HgCdO2 (100) with an AuSn (10-11) overlayer by r2SCAN+rVV10 (remark: this method failed a lab check: work of separation) → W_sep 0.93 J m⁻²
NbHTeS [R3m] by r2SCAN+rVV10 shifted to the HSE06 gap → calculated excess of the optical onset over the energy gap 0.55 eV, threshold energy for direct absorption of 10 per micrometer 2.68 eV, α at 589 nm (direct transitions only) 0.00 per μm, photovoltaic efficiency limit of a 0.5 μm film from direct optical transitions 12.8 %
Rh5TiSc2B2 [P4/mbm], electron carriers by r2SCAN + SOC (remark: The undoped crystal's own electrons and holes change the coefficient by 10 μV/K or more up to 10²¹ per cm³ at 300 K, up to 10²¹ at 600 K and up to 10²¹ at 900 K, and the second set's often at heavier doping and lower temperature too. Those values hang on the overlap, and on giving electrons and holes the same relaxation time. r2SCAN can close a real gap) → Seebeck coefficient S at T = 300 K and doping concentration 1e+18 cm⁻³ -6 μV K⁻¹, Seebeck coefficient S at T = 300 K and doping concentration 1e+19 cm⁻³ -6 μV K⁻¹, Seebeck coefficient S at T = 300 K and doping concentration 1e+20 cm⁻³ -6 μV K⁻¹, Seebeck coefficient S at T = 300 K and doping concentration 1e+21 cm⁻³ -6 μV K⁻¹
OsKBr6 [R-3m], 189Os Mössbauer spectrum by r2SCAN+rVV10 → Os Mössbauer isomer shift with respect to the ¹⁸⁹Ir source 0.34 mm/s